First-principles data

Q: What does PBEsol give for Au2 Co3 Ru4 (space group No. 42) (remark: not the ground state)?
A: The unit cell volume is 476.7 Å³ and the number of atoms in the cell is 36.

Task: estimate the r2SCAN result for Co1 Ir1 Zr2 (space group No. 38).
Answer: unit cell volume 140.6 Å³ and number of formula units Z 2

Q: What does optB88-vdW give for Ge1 Hg1 Mg1 Se4 (space group No. 5)?
A: The unit cell volume is 385.7 Å³ and the number of formula units Z is 2.

Task: estimate the PBE result for Li2Pd3SN8 (space group R-3m).
Answer: unit cell volume (hexagonal axes, 42 atoms) 456.0 Å³ and volume per atom 10.86 Å³

Q: What does HSE06 give for Cd1 Cs2 Pb1 (space group No. 63)?
A: The unit cell volume is 785.1 Å³ and the number of atoms in the cell is 16.

Task: estimate the LDA result for Ag1 F3 Li2 (space group No. 164).
Answer: unit cell volume (6 atoms) 55.28 Å³

Task: estimate the r2SCAN result for Ba2 Nb1 O6 Pr1 (space group No. 148).
Answer: unit cell volume (hexagonal axes) 482.1 Å³ and number of atoms in the cell 30

Q: What does HISS give for Al6 Ba2 Bi1 Sb1 (space group No. 38)?
A: The unit cell volume is 522.7 Å³, the number of atoms in the cell is 20 and the volume per atom is 26.14 Å³.

Q: What does r2SCAN give for Al1 Co3 Sc2 (space group No. 194)?
A: The unit cell volume (12 atoms) is 175.4 Å³.

Task: estimate the r2SCAN+rVV10 result for Ge2 Si1 (space group No. 139).
Answer: unit cell volume 110.8 Å³ and number of atoms in the cell 6

Q: What does r2SCAN give for K2TlIn3Br6 (space group C2)?
A: The unit cell volume (24 atoms) is 876.5 Å³.

Task: estimate the PBEsol result for Al2 Ir1 Rh3 W2 (space group No. 65).
Answer: unit cell volume (Z = 4) 442.4 Å³

Task: estimate the LDA result for Sn2SSe2Te (space group P3m1).
Answer: unit cell volume 148.6 Å³ and number of formula units Z 1

Task: estimate the r2SCAN+SOC result for C1 Mo1 N1 Ru1 (space group No. 38).
Answer: unit cell volume (16 atoms) 160.9 Å³

Task: estimate the PBEsol result for Al1 Ga1 In2 Se6 (space group No. 187).
Answer: unit cell volume 243.0 Å³ and number of formula units Z 1

Q: What does MS-PBEl give for Nb3 Ru1 (space group No. 71)?
A: The unit cell volume is 133.3 Å³ and the number of atoms in the cell is 8.

Q: What does RPBE give for andradite (Ca3Fe2Si3O12)?
A: The unit cell volume (Z = 8) is 1870 Å³.

Task: estimate the N12 result for Al4 Pt1 Ru3 (space group No. 47).
Answer: unit cell volume (8 atoms) 106.6 Å³ and volume per atom 13.32 Å³

Task: estimate the r2SCAN result for B2 Cd1 Ir5 Mg1 Ni1 (space group No. 10).
Answer: unit cell volume (20 atoms) 261.0 Å³ and volume per atom 13.05 Å³

Task: estimate the PBEsol result for Ag2 Mn1 Sb2 Se6 (space group No. 12).
Answer: unit cell volume (22 atoms) 500.3 Å³

Q: What does HSE06 give for Ge8 O47 Se1 Ti16 (space group No. 1)?
A: The unit cell volume (Z = 1) is 1417 Å³ and the volume per atom is 19.68 Å³.

Task: estimate the PBEsol result for Hf1 O4 Si1 (space group No. 166).
Answer: unit cell volume (hexagonal axes, Z = 3) 165.6 Å³

Task: estimate the PET-OMat-S (machine-learned potential) result for hexagonal La2O3.
Answer: unit cell volume 82.95 Å³ and number of formula units Z 1

Task: estimate the PBEsol result for ordered In0.25Ga0.75P (space group No. 25).
Answer: unit cell volume 170.7 Å³, number of atoms in the cell 8 and volume per atom 21.33 Å³